{"formula": "tetragonal BaPbO3", "sg": "I4/mcm", "xc": "GGA-PBEsol", "unit cell volume (Z = 4) [Å³]": 312.4}
{"formula": "hexagonal NaMo3S3", "sg": "P63/m", "xc": "r2SCAN+rVV10", "cell volume (14 atoms) [Å³]": 263.5, "volume per atom [Å³]": 18.82}
{"formula": "Te2SbAsI2", "sg": "Pm", "xc": "rVV10", "unit-cell volume (6 atoms) [Å³]": 215.1}
{"formula": "tetragonal CeRu2Si2", "sg": "I4/mmm", "xc": "SCAN", "cell volume V [Å³]": 168.3, "number of formula units Z": 2}
{"formula": "chalcopyrite CuBSe2", "sg": "I-42d", "xc": "HSE", "unit cell volume (Z = 4) [Å³]": 271.3, "volume per atom [Å³]": 16.96}
{"formula": "tetragonal CoAuIn4", "sg": "P4/mmm", "xc": "HSE", "unit cell volume (Z = 1) [Å³]": 128.5, "volume per atom [Å³]": 21.42}
{"formula": "Cs2MgCdBr6", "sg": "Fm-3m", "xc": "GGA-PBEsol", "volume of the unit cell (40 atoms) [Å³]": 1267}
{"formula": "trigonal TaSnSSe3", "sg": "P3m1", "xc": "HSE06+D3(BJ)", "unit cell volume (6 atoms) [Å³]": 130.8, "volume per atom [Å³]": 21.80}
{"formula": "Cu2STe", "sg": "I-42d", "xc": "MACE-MPA-0 (machine-learned potential)", "unit cell volume [Å³]": 342.6, "number of atoms in the cell": 16}
{"formula": "B2 TlBr", "xc": "GGA-PBEsol", "unit cell volume [Å³]": 59.69, "number of atoms in the cell": 2, "volume per atom [Å³]": 29.84}
{"formula": "Na2PtS2", "sg": "Immm", "xc": "LDA", "unit cell volume [Å³]": 188.5, "number of atoms in the cell": 10, "volume per atom [Å³]": 18.85}
{"formula": "rhombohedral LiAgSbNbO6", "sg": "R3", "xc": "GGA-PBE", "volume of the unit cell (hexagonal axes, Z = 3) [Å³]": 351.0}
{"formula": "tetragonal ordered YSe0.8S0.2", "sg": "I4/mmm", "xc": "r²SCAN", "unit cell volume [Å³]": 467.2, "number of atoms in the cell": 20}
{"formula": "orthorhombic CsSmGeSe4", "sg": "P212121", "xc": "HSE", "cell volume [Å³]": 912.8, "number of formula units Z": 4}
{"formula": "orthorhombic ordered Hf0.5Ti0.5Au3", "sg": "Pmm2", "xc": "r²SCAN", "cell volume V (8 atoms) [Å³]": 139.7, "volume per atom [Å³]": 17.46}
{"formula": "hexagonal SrCa2MnAsF5", "sg": "P63mc", "xc": "r2SCAN+U", "unit cell volume [Å³]": 338.8, "number of atoms in the cell": 20, "volume per atom [Å³]": 16.94}
{"formula": "MnFe2Pt2Co5", "sg": "P4mm", "xc": "PET-OMat-S (machine-learned potential)", "cell volume V (Z = 1) [Å³]": 122.6}
{"formula": "orthorhombic Rb2TeSe2", "sg": "Cmc21", "xc": "HSE", "cell volume (20 atoms) [Å³]": 731.0, "volume per atom [Å³]": 36.55}
{"formula": "GdSCl", "sg": "P4/nmm", "xc": "MACE-MPA-0 (machine-learned potential)", "cell volume V (6 atoms) [Å³]": 130.9}
{"formula": "tetragonal MgSnO2", "sg": "P4mm", "xc": "LDA", "unit cell volume (4 atoms) [Å³]": 66.53}
{"formula": "NbHfGa6", "sg": "C2/m", "xc": "GGA-PBEsol", "unit-cell volume [Å³]": 257.5, "number of formula units Z": 2}
{"formula": "monoclinic Na2CdGeTe2Se2", "sg": "C2", "xc": "r²SCAN", "cell volume V [Å³]": 455.8, "number of atoms in the cell": 16}
{"formula": "monoclinic Cs2Ti2O5", "sg": "C2/m", "xc": "r2SCAN-L", "volume of the conventional unit cell (Z = 2) [Å³]": 322.9}
{"formula": "monoclinic Ir2GeSi", "sg": "P21/m", "xc": "r²SCAN", "cell volume V [Å³]": 119.4, "number of formula units Z": 2}